First-principles data

rutile GeO2 [P42/mnm], -3.6% biaxial strain in the (001) plane by SCAN => calculated minimum vertical band gap 2.658 eV [observed: unstrained GeO2 (rutile, P42/mnm): optical gap 5.35 eV (direct-allowed transition)]
B3 AlP, +1.6% biaxial strain parallel to (110), zero out-of-plane strain by PBEsol => calculated minimum vertical band gap 2.799 eV [observed: unstrained AlP (F-43m): smallest direct gap 3.55 eV (300 K)]
Zn2PBr, free-standing 2D crystal, uniaxial strain of +1.5% parallel to the shortest primitive vector, no Poisson relaxation by PBEsol+D3 => calculated minimum vertical band gap 0.523 eV
trigonal GaIn2N3 [P-3m1] by HSE06 => calculated minimum vertical band gap 1.744 eV